Calculations on O on F's site next to Y on Ca's site in CaF2 (Fm-3m) with PBE0 (remark: the host may rearrange around O_F–Y_Ca(-2)) yield a transition level above valence band (0/-2) of 9.75 eV.